| Crystal | Symmetry | System | Theory | Remark | Result |
|---|---|---|---|---|---|
| Ag2Al3Ba | No. 191 | - | r2SCAN | - | zz component of the Ba electric-field-gradient tensor in its principal axis system 5.45 ×10²¹ V/m²; (Vxx − Vyy)/Vzz at the Ba site 0.00; magnitude of the Ba quadrupole coupling constant 31.1 MHz; highest pure quadrupole resonance frequency of barium 15.6 MHz; zz component of the Ag electric-field-gradient tensor in its principal axis system -6.13 ×10²¹ V/m²; (Vxx − Vyy)/Vzz at the Ag site 0.00 |
| ClFILa | No. 160 | - | r²SCAN+rVV10 | - | dNN(La–F) 2.44 Å; dNN(Cl–F) 2.97 Å; dNN(La–I) 3.33 Å |
| Ba2O7Ta2 | No. 12 | - | r²SCAN+SOC | - | valence-band spin splitting 0.00 meV; valence-band spin-splitting coefficient α 0.00 eV Å; CB spin splitting 0.00 meV; SOC-induced spin-splitting parameter α (conduction band) 0.00 eV Å |
| Be2O5Sr3 | No. 14 | - | r2SCAN | - | calculated smallest direct gap 4.56 eV |
| NaCrNpO6 | C2/c | - | r2SCAN | - | dNN(Cr–O) 1.77 Å; dNN(Np–O) 1.94 Å; dNN(Na–O) 2.38 Å |
| Bi2Ge2Se5 | No. 164 | electrons as charge carriers | r²SCAN+SOC | The undoped crystal's own electrons and holes change the coefficient by 10 μV/K or more up to 10¹⁹ per cm³ at 600 K and up to 10²⁰ at 900 K, and the second set's often at heavier doping and lower temperature too. Those values, of which some even have their sign reversed, hang on the gap, and on giving electrons and holes the same relaxation time. r2SCAN usually makes a gap too narrow. HSE06 gives these bands a gap of 0.39 eV | maximum PF/τ at 300 K with a Seebeck coefficient of at least 100 μV/K in magnitude 2.1 ×10¹⁰ W/(m K² s); maximum PF/τ at 600 K with a Seebeck coefficient of at least 100 μV/K in magnitude 6.7 ×10¹⁰ W/(m K² s) |
| Au15Pd | No. 187 | - | r2SCAN | - | Pd c-axis RMS displacement at 298 K 0.103 Å; square root of the mean-square displacement (MSD) of Pd along an axis normal to c at 298 K 0.097 Å; Au c-axis RMS displacement at 298 K 0.107 Å; square root of the mean-square displacement (MSD) of Au along an axis normal to c at 298 K 0.099 Å |
| C8H12N6O4 | No. 14 | - | HSE06 | - | calculated bandgap energy 6.47 eV |
| MnPt5Si | P4/mmm | - | r2SCAN | - | Mn 3d PDOS at EF (states/eV/Mn atom) 0.25; Pt 5d PDOS at EF (states/eV/Pt atom) 0.55; Si 3p PDOS at EF (states/eV/Si atom) 0.23 |
| In2O3-Al2O3-WO3-ZnO glass (20.7 mol% Al2O3, 19.8 mol% WO3 and 14.9 mol% ZnO, balance In2O3) | - | - | r²SCAN+rVV10 | a learned potential made the glass | mean Born charge of Al 2.89 e; mean Born charge of In 3.28 e; mean Born charge of O -2.08 e; mean Born charge of W 5.69 e; mean Born charge of Zn 2.22 e |
| BiS6Sc2Tl3 | No. 12 | - | r²SCAN shifted to the HSE06 gap+SOC | - | static refractive index n(0) 3.09; optical permittivity ε_opt 9.56; refractive index at 589 nm 3.84; optical anisotropy Δn in the long-wavelength limit 0.078; Δn at 589 nm 0.029; direct absorption onset at α = 1 μm⁻¹ 1.86 eV |
| (NH4)2Cu2P6O18·8H2O | No. 2 | - | r²SCAN+rVV10 | - | C44 15.4 GPa; C55 12.6 GPa; C66 11.5 GPa; C14 0.9 GPa; C15 2.6 GPa; C16 -0.8 GPa |
| CuF12Rb2Zn3 | No. 11 | - | r2SCAN | - | dNN(Cu–F) 1.88 Å; dNN(Zn–F) 1.92 Å; dNN(Rb–F) 3.00 Å |
| Ba3CaIr2O9 | No. 164 | - | r2SCAN | - | bulk elastic modulus 142 GPa |
| BaCuCmS3 | No. 63 | - | r2SCAN | - | bandgap calculated with spin–orbit coupling (SOC) 1.44 eV |
| MgMn2Ti4 | No. 139 | - | r2SCAN | - | bulk elastic modulus 78 GPa |